{"formula": "La2NiSi3", "sg": "P6/mmm", "xc": "DFT-r2SCAN", "shear modulus [GPa]": 68.9, "Young's modulus [GPa]": 167, "Poisson ratio": 0.21, "density [g/cm³]": 5.53, "hydrostatic bulk modulus [GPa]": 94.8, "universal anisotropy index": 0.10}
{"formula": "3R-CuFeO2", "xc": "r2SCAN+U", "shear modulus [GPa]": 50, "Young's modulus [GPa]": 135}